First-principles data

r2SCAN+rVV10 predicts that C2CoK2O6 in P-1 has a volume of the conventional unit cell of 128.7 Å³ and a number of atoms in the cell of 11.

r²SCAN predicts that Li7Mn4N8 in P3m1 has a volume of the conventional unit cell (19 atoms) of 160.5 Å³.

r²SCAN predicts that MgAuIn in F-43m has a volume of the conventional unit cell (Z = 4) of 268.6 Å³.

GGA-PBEsol predicts that Al2PSb in P3m1 has a volume of the conventional unit cell of 97.91 Å³ and a number of formula units Z of 1.